Simulation summary

formula; symmetry; system; method; remark; result
Co2Rh3Pt2; C2/m; -; HSE06 hybrid DFT; -; V/N 14 A^3/atom
hexagonal MnLa4OS6; P6_3mc, no. 186; F substitutional on O, 1-in-4 replacement; BEEF-vdW; not the ground state; "calculated max. energy gap near EF 1.052 eV; calculated energy of the lowest unoccupied state relative to the highest occupied state 0.095 eV"
monoclinic Ba6Te3SeS2; C2/m, no. 12; F substitutional on Se, at the allowed chemical potentials that minimize its formation energy; r²SCAN+rVV10 with HSE06 band edges; -; E_form (EF at midgap) -0.13 eV
Mg2Co3Ga; P63/mmc; -; r2SCAN meta-GGA; -; "magnitude of the Co quadrupole coupling constant 2.29 MHz; maximum cobalt nuclear quadrupole resonance (NQR) frequency 0.484 MHz; Ga-site Vzz -11.2 ×10²¹ V/m²; η of the EFG at Ga 0.00; magnitude of the Ga quadrupole coupling constant 46.1 MHz; maximum gallium nuclear quadrupole resonance (NQR) frequency 23.1 MHz"
γ-AlTi; -; Pb substitutional on Ti, 1-in-16 replacement; r2SCAN meta-GGA; -; "lattice parameter a 2.824 angstrom; lattice parameter c 4.108 angstrom; average distance from the impurity site to the 12 nearest atoms 2.908 angstrom; ΔV/V (per-atom volumes) 2.002 %"
Au2Ga–ZnTe (001) interface; -; -; r2SCAN meta-GGA; -; interface energy per unit area 0.43 J/m²
orthorhombic RhZrY; Pnma, no. 62; (0 1 0) facet; DFT (PBEsol); -; E_vac − EF 3.5 eV
Fm-3m Cu (111)/P-3m1 Mg3Sb2 (0001) junction; -; -; r²SCAN+rVV10; -; "shortest distance across the interface 2.56 angstrom; interfacial dipole energy 2.11 eV"
cubic Ni4Cu3AgO12; Im-3, no. 204; -; r²SCAN+U; -; DOS at EF 0.64 per eV per atom
tetragonal SnHgAg2S4; I-42m, no. 121; free carriers (electrons); HSE06 with spin–orbit coupling; -; "absolute Seebeck coefficient S(T = 300 K) at doping level N = 1e+18 cm⁻³ -241 uV/K; absolute Seebeck coefficient S(T = 300 K) at doping level N = 1e+19 cm⁻³ -88 uV/K; absolute Seebeck coefficient S(T = 300 K) at doping level N = 1e+20 cm⁻³ -26 uV/K"
cubic GaRuMnV; F-43m, no. 216; -; r2SCAN meta-GGA; -; calculated bandgap energy 0.0 eV
LaScAl2O6; Imm2; -; DFT (PBEsol); -; hole conductivity effective mass (directional harmonic mean) 1.092 mₑ
orthorhombic Sc5SbP4; Immm, no. 71; -; PET-OMAD-S (machine-learned potential); -; V/N 19 A^3/atom
LaAg3; Cmcm; -; r2SCAN meta-GGA; -; "reflectivity (450 nm) 51 %; reflectivity (550 nm) 55 %; reflectivity (633 nm) 63 %; reflectivity (650 nm) 64 %"
monoclinic MgSb2F8; C2/m, no. 12; -; r²SCAN+rVV10; -; "effective mass of holes at 3° to the c-axis 0.79 mₑ; m*h,b 5.0 mₑ; mh at 3° to the (100) plane normal 16 mₑ"
tetragonal MgRa2F6; I4/mmm, no. 139; -; DFT (PBEsol); -; V/N 16 A^3/atom
orthorhombic La4GeAsSe2; Cmmm, no. 65; -; DFT (PBEsol); -; V/N 28 A^3/atom
Cd3Zn2S4Te; R3m; -; r2SCAN meta-GGA; -; "lowest q = 0 optical phonon frequency ν_opt (minus sign if imaginary) 28.20 cm⁻¹; direction-averaged lattice contribution to the thermal conductivity at room temperature 6.563 W/m-K; κL perpendicular to c at room temperature 7.660 W/m-K; average κL at room temperature (isotopically pure) 6.755 W/m-K"
monoclinic YCN2F; P2_1/m, no. 11; S substitutional on F, in equilibrium with the host's decomposition products; r²SCAN with HSE06 band edges; further charges may be stable; "defect formation energy ΔHD,q (q = +3, EF = EV) 1.44 eV; defect formation energy ΔHD,q (q = +1, EF = EV) 1.19 eV; defect formation energy ΔHD,q (q = 0, EF = EV) 2.76 eV; defect formation energy ΔHD,q (q = -1, EF = EV) 4.51 eV"
cubic LaLiRb2Cl6; Fm-3m, no. 225; -; r²SCAN+rVV10; -; "Rb-site Vzz 0.00 ×10²¹ V/m²; Li-site Vzz 0.00 ×10²¹ V/m²; La-site Vzz 0.00 ×10²¹ V/m²; Cl-site Vzz 1.64 ×10²¹ V/m²; η of the EFG at Cl 0.00; magnitude of the Cl quadrupole coupling constant 3.25 MHz"
TaW2Ti; Imm2; on the lattice of TaW2Mo; r2SCAN meta-GGA; -; lowest q = 0 optical phonon frequency ν_opt (minus sign if imaginary) 134.9 cm⁻¹
trigonal Mo2ScAgO8; P-3m1, no. 164; -; r2SCAN meta-GGA; -; formation energy -2.2 eV/atom
C54 TiGe2; Fddd; -; r2SCAN meta-GGA; -; total magnetic moment per atom 0.0 μ_B/atom
P6/mmm HfB2 (0001)/Fm-3m Cs2GeF6 (111) junction; -; -; r²SCAN+rVV10; this method failed a lab check: work of separation; work of separation 1.61 J/m²